DFT results

AgS$_{2}$O$_{6}$F$_{2}$ [P2$_{1}$/c]
functional: r2SCAN
remark: without LO-TO splitting
top zone-centre optical mode: 1339 cm^-1

RbBi$_{2}$F$_{8}$ [C2/m]
functional: r2SCAN
electric field gradient V$_{zz}$ at Rb: -0.49 ×10²¹ V/m²
EFG asymmetry parameter η at the Rb site: 0.12
Rb quadrupolar coupling constant C$_{Q}$ (absolute value): 1.58 MHz
frequency of the uppermost Rb NQR line: 0.791 MHz
electric field gradient V$_{zz}$ at Bi: 8.25 ×10²¹ V/m²
EFG asymmetry parameter η at the Bi site: 0.50

Nb$_{4}$AlC$_{2}$Sb [P-6m2]
functional: r2SCAN
formation energy from the elements: -0.5 eV per atom

Rb$_{2}$Zn$_{3}$GeP$_{4}$ [C222]
functional: r2SCAN
E$_{hull}$: 40 meV per atom
E$_{coh}$: 2.74 eV per atom
crystal density: 4.06 g/cm^3

InS [Pnnm], at 600 K
functional: r2SCAN
third- to second-order force ratio F$_{3}$/F$_{2}$ in percent at classical thermal displacements: 26
100 × τ$_{4ph}$⁻¹/τ$_{total}$⁻¹ for heat-carrying modes: 12
wave-like tunneling share of κ$_{L}$ in percent: 4

Hf(SeO$_{3}$)$_{2}$ [P2$_{1}$/c]
functional: HSE06
electronic part of the relative permittivity (ε$_{el}$): 3.22
optical refractive index: 1.80
double refraction: 0.145
reflectivity below the band gap: 0.081
α$_{el}$: 14.4 Å³ per formula unit

Mg2SiO4 [P-3m1]
functional: r2SCAN+D3(BJ)-ATM
min. optical phonon freq. at Γ (imag. as negative): 153.4 cm^-1
orientationally averaged electronic relative permittivity ε$_{r}$,∞: 2.712
long-wavelength index of refraction (isotropic average): 1.647
Δn (n$_{e}$ − n$_{o}$): 0.025
measured: Mg2SiO4 (forsterite): refractive index 1.65 (at 589 nm, mean of principal indices); Mg2SiO4 (forsterite, Pnma): size of the birefringence 0.035 (at 589 nm)

LaTi$_{2}$Fe$_{9}$ [R-3m]
functional: r2SCAN
average La Bader charge: 1.23 e
average Ti Bader charge: 1.25 e
average Fe Bader charge: -0.42 e